Sc2MnSi2 (C2/m, #12)
functional: r²SCAN+SOC
magnetic anisotropy energy density: 0.13 MJ/m³
magnetocrystalline anisotropy energy: 0.070 meV per magnetic atom